Calculated properties

We ran r2SCAN+D3(BJ) on gold diantimonide in No. 225 and found that its cell volume (Z = 4) is 313.5 Å³ and its volume per atom is 26.12 Å³.
When W4CoRhAl6 in P-3m1 is calculated with PBEsol, the volume of the conventional unit cell (Z = 1) is 165.9 Å³.
When the Pr-Sn compound Pr3Sn in No. 221 is calculated with r²SCAN, the cell volume is 124.4 Å³, the number of formula units Z is 1 and the volume per atom is 31.09 Å³.
We ran HSE06 on Ca9Sc2O12 in C2/m and found that its cell volume V is 621.5 Å³ and its number of atoms in the cell is 46.
When MgZnCd2O4 (magnesium zinc cadmium oxide) in No. 36 is calculated with PBEsol, the volume of the unit cell is 445.0 Å³, the number of atoms in the cell is 32 and the volume per atom is 13.91 Å³.
When WBeP2 (tungsten beryllium phosphide) in No. 160 is calculated with r²SCAN, the unit cell volume (hexagonal axes) is 177.4 Å³ and the number of atoms in the cell is 12.
We ran PET-OMat-S (machine-learned potential) on Al4AsSb3 in No. 215 and found that its conventional cell volume is 227.7 Å³ and its number of formula units Z is 1.
We ran PBEsol on copper gallium disulfide in No. 12 and found that its volume of the unit cell is 151.1 Å³, its number of atoms in the cell is 8 and its volume per atom is 18.89 Å³.